DFT results

According to DFT (r2SCAN), Hf2Sc4CuAu [Pmmm] (1 + 1 superlattice) has an average distance d_avg from Au to the 12 nearest atoms of 3.002 Å.